DFT results

| formula | symmetry | functional | remark | result |
|---|---|---|---|---|
| LuTaC2 | R-3m | r2SCAN meta-GGA | - | unit cell volume (hexagonal axes, 12 atoms) 149.3 Å³ |
| MoCoCl5 | C2/m | DFT (PBE) | - | unit cell volume 810.0 Å³; number of atoms in the cell 28 |
| AlLaBaS4 | P21/m | PET-MAD-S 1.6 (machine-learned potential) | - | unit cell volume 366.3 Å³; number of formula units Z 2; volume per atom 26.16 Å³ |
| InGa5SbAs5 | P3m1 | DFT (PBEsol) | - | unit cell volume 294.9 Å³; number of atoms in the cell 12; volume per atom 24.57 Å³ |
| SnNaAs | P63mc | PBEsol+D3 | - | unit cell volume (6 atoms) 156.7 Å³ |
| LiSbBr4 | P2/m | r2SCAN+rVV10 | - | unit cell volume (6 atoms) 173.5 Å³ |
| zinc carbodiimide | I-42d | r2SCAN meta-GGA | - | unit cell volume (Z = 8) 417.7 Å³ |
| TaCr2Te6 | C2/m | r2SCAN+rVV10 | - | unit cell volume (18 atoms) 496.4 Å³ |
| β-sodium tetrathiophosphate | - | r2SCAN meta-GGA | - | unit cell volume (16 atoms) 339.0 Å³; volume per atom 21.19 Å³ |
| C14H10ClN3O3S | P-1 | r2SCAN+rVV10 | - | unit cell volume 694.4 Å³; number of formula units Z 2 |
| AgScF4 | P4/mmm | r2SCAN meta-GGA | - | unit cell volume (6 atoms) 75.80 Å³ |
| SiSn | P3m1 | MS-B86bl | - | unit cell volume 275.6 Å³; number of formula units Z 5; volume per atom 27.56 Å³ |
| double perovskite tricalcium tungstate | - | r2SCAN meta-GGA | - | unit cell volume (Z = 2) 256.8 Å³ |
| Al4N2AsSb | Pmm2 | DFT (PBEsol) | doubtful: the k-mesh, or the interpolation on it, may be too coarse | unit cell volume 131.2 Å³; number of atoms in the cell 8 |
| Zn2CdK2Te4 | C2/m | r2SCAN+rVV10 | - | unit cell volume 557.6 Å³; number of atoms in the cell 18; volume per atom 30.98 Å³ |
| Sn2CsF5 | I4/mmm | PET-MAD-S 1.6 (machine-learned potential) | - | unit cell volume 297.9 Å³; number of atoms in the cell 16 |